Formula, Space group, Functional, Remark, Result, measured
MnSb2O6, P321, r²SCAN+U, -, energy above hull 0.0 meV/atom; density 6.13 g/cm³; formation energy with spin-orbit coupling -1.782 eV/atom, -
Ba2AgMoO6, "C2/m, no. 12", r2SCAN, -, energy above hull 66 meV/atom; cohesive energy 5.20 eV/atom; density 6.61 g/cm³, -
Tl3PmAc2S6, "C2/m, no. 12", r²SCAN+rVV10, 4f levels left out, energy above hull 35 meV/atom; density 6.57 g/cm³; formation energy with spin-orbit coupling -1.664 eV/atom, -
LiCo(CO3)2·4H2O, "Cc, no. 9", r²SCAN+U+rVV10, -, energy above hull 29 meV/atom; density 1.96 g/cm³, -
DyPtF7, "P21/c, no. 14", r2SCAN, 4f levels left out, energy above hull 0.0 meV/atom; density 6.51 g/cm³; formation energy with spin-orbit coupling -2.875 eV/atom, -
K2LaAtO6, "Fm-3m, no. 225", r2SCAN, -, energy above hull 0.0 meV/atom; density 5.29 g/cm³; formation energy with spin-orbit coupling -1.646 eV/atom, -
Ga2PoS4, "I4/m, no. 87", r2SCAN, -, energy above hull 0.0 meV/atom; cohesive energy 3.42 eV/atom; density 4.55 g/cm³; formation energy with spin-orbit coupling -0.625 eV/atom, -
C14H8N6Ni2, "C2/c, no. 15", r²SCAN+rVV10, -, energy above hull 227 meV/atom; cohesive energy 5.42 eV/atom; density 2.00 g/cm³, -
SrCaN2, C2/m, r2SCAN, -, energy above hull 5 meV/atom; cohesive energy 4.15 eV/atom; density 3.25 g/cm³, -
Ti6CCl12, "P1, no. 1", r²SCAN+U, -, energy above hull 96 meV/atom; density 2.99 g/cm³, -
Ba4CrSn3O12, "Im-3m, no. 229", r²SCAN+U, -, energy above hull 47 meV/atom; density 7.02 g/cm³; formation energy with spin-orbit coupling -2.528 eV/atom, -
Ca6In2NSe, "Fm-3m, no. 225", r²SCAN+rVV10, -, energy above hull 86 meV/atom; cohesive energy 3.57 eV/atom; density 3.36 g/cm³, -
C13H10N2O3, "P-1, no. 2", r²SCAN+rVV10, -, energy above hull 308 meV/atom; cohesive energy 5.18 eV/atom; density 1.52 g/cm³, -
Rb3Ce2YSe6, "C2/m, no. 12", r²SCAN+rVV10, -, energy above hull 3 meV/atom; cohesive energy 4.67 eV/atom; density 4.75 g/cm³, -
TlMnInF6, "P-31c, no. 163", r²SCAN+U, -, energy above hull 36 meV/atom; density 4.97 g/cm³; formation energy with spin-orbit coupling -2.639 eV/atom, -
HfTcPtAl, "F-43m, no. 216", r2SCAN, -, energy above hull 21 meV/atom; cohesive energy 6.35 eV/atom; density 13.14 g/cm³; formation energy with spin-orbit coupling -0.883 eV/atom, -
K3Y(BO3)2, "P-3m1, no. 164", r2SCAN, -, energy above hull 6 meV/atom; cohesive energy 5.70 eV/atom; density 2.99 g/cm³, -
ordered K1.5Li0.5TlI3, "C2/m, no. 12", r²SCAN+rVV10, -, energy above hull 35 meV/atom; cohesive energy 2.77 eV/atom; density 4.47 g/cm³; formation energy with spin-orbit coupling -1.244 eV/atom, -
MgCo5(P2O7)4, P-1, r²SCAN+U, -, energy above hull 100 meV/atom; density 3.13 g/cm³, -
Sr7Pd4O15, Pc, r2SCAN, -, energy above hull 0.0 meV/atom; cohesive energy 4.74 eV/atom; density 5.80 g/cm³, -
Fr2Zr(PO4)2, P-3m1, r2SCAN, -, energy above hull 0.0 meV/atom; density 4.82 g/cm³; formation energy with spin-orbit coupling -2.790 eV/atom, -
C10H17Cl4N3V, "P-1, no. 2", r²SCAN+rVV10, -, energy above hull 219 meV/atom; cohesive energy 4.33 eV/atom; density 1.60 g/cm³, -
AlAsO4, "Cmmm, no. 65", r2SCAN, -, energy above hull 11 meV/atom; cohesive energy 5.14 eV/atom; density 5.13 g/cm³, "AlAsO4 (trigonal, P3121): density = 3.25 g/cm³ (298 K)"
K4SI2, "I4/mmm, no. 139", r²SCAN+rVV10, -, energy above hull 87 meV/atom; cohesive energy 2.81 eV/atom; density 2.40 g/cm³; formation energy with spin-orbit coupling -1.417 eV/atom, -